Simulation summary

Within r2SCAN, against HSE06's band edges, a Sr dopant on an Y site in delafossite YCuO2 (No. 166) is found to have a dopant acceptor ionisation energy from the valence-band edge of 0.63 eV and an energy separation between the deepest defect level and the nearest band edge of 0.63 eV.